{"compound": "PaPt3", "space_group": "P63/mmc", "method": "PBEsol+SOC", "electron phonon coupling lambda": 0.30, "three lowest branches share of lambda [%]": 26, "superconducting temperature [K]": 0.00, "superconducting temperature anisotropic [K]": 0.00, "Sommerfeld coefficient with phonon enhancement [mJ/(K² mol of formula units)]": 6.1, "states of both spins at Fermi level [per eV per atom]": 0.50}
{"compound": "Mg4Rh7P6", "space_group": "Im-3m", "method": "r²SCAN", "electron phonon coupling lambda": 0.36, "three lowest branches share of lambda [%]": 8, "superconducting temperature [K]": 0.17, "superconducting temperature anisotropic [K]": 0.17, "superconducting temperature by McMillan's formula [K]": 0.20, "superconducting temperature by Allen and Dynes formula [K]": 0.20}